Calculated properties

PuO2(SO4) (P21/c) | r²SCAN+U | 6d-projected electron count per Pu site in the occupied bands 1.5 | VBM-referenced center of mass of the occupied Pu 6d partial DOS -3.85 eV | 5f-projected electron count per Pu site in the occupied bands 4.8 | VBM-referenced center of mass of the occupied Pu 5f partial DOS -1.80 eV | 3p-projected electron count per S site in the occupied bands 1.2 | VBM-referenced center of mass of the occupied S 3p partial DOS -5.98 eV
C₁₅H₁₁I₂MnN₃ (C2/c) | r²SCAN+rVV10 | 1s-projected electron count per H site in the occupied bands 0.6 | VBM-referenced center of mass of the occupied H 1s partial DOS -6.79 eV | 5p-projected electron count per I site in the occupied bands 5.6 | VBM-referenced center of mass of the occupied I 5p partial DOS -1.48 eV
La₂Pd₂In (Cmmm) | r2SCAN | 5s-projected electron count per In site in the occupied bands 1.2 | DOS-weighted average of E − E_F over occupied In 5s states -5.37 eV | 5p-projected electron count per In site in the occupied bands 2.0 | DOS-weighted average of E − E_F over occupied In 5p states -1.54 eV
Y₂Ru₅Ga₉ (I4/mmm) | r2SCAN | 4d-projected electron count per Y site in the occupied bands 2.3 | DOS-weighted average of E − E_F over occupied Y 4d states -3.08 eV | 4d-projected electron count per Ru site in the occupied bands 7.4 | DOS-weighted average of E − E_F over occupied Ru 4d states -2.56 eV | 4s-projected electron count per Ga site in the occupied bands 1.0 | DOS-weighted average of E − E_F over occupied Ga 4s states -7.46 eV
BaCaBiAmO6 (P-1) | r2SCAN | 5p-projected electron count per Ba site in the occupied bands 5.9 | VBM-referenced center of mass of the occupied Ba 5p partial DOS -11.34 eV | 6s-projected electron count per Bi site in the occupied bands 1.7 | VBM-referenced center of mass of the occupied Bi 6s partial DOS -8.43 eV | 6p-projected electron count per Bi site in the occupied bands 1.3 | VBM-referenced center of mass of the occupied Bi 6p partial DOS -4.22 eV
Ni(UO₂)₂(AsO₄)₂·12H₂O (P1̄) | r²SCAN+U+rVV10 | 3d-projected electron count per Ni site in the occupied bands 8.2 | VBM-referenced center of mass of the occupied Ni 3d partial DOS -1.56 eV | 6d-projected electron count per U site in the occupied bands 1.7 | VBM-referenced center of mass of the occupied U 6d partial DOS -3.43 eV | 5f-projected electron count per U site in the occupied bands 2.6 | VBM-referenced center of mass of the occupied U 5f partial DOS -1.86 eV
Ni₅ZrO₄(BO₃)₂ (Pmc2₁) | r²SCAN+U | 2p-projected electron count per O site in the occupied bands 5.1 | VBM-referenced center of mass of the occupied O 2p partial DOS -4.62 eV
UOCl₄ (I4/m) | r²SCAN+rVV10 | 6d-projected electron count per U site in the occupied bands 1.8 | VBM-referenced center of mass of the occupied U 6d partial DOS -2.71 eV | 5f-projected electron count per U site in the occupied bands 2.5 | VBM-referenced center of mass of the occupied U 5f partial DOS -1.60 eV | 2p-projected electron count per O site in the occupied bands 4.3 | VBM-referenced center of mass of the occupied O 2p partial DOS -3.06 eV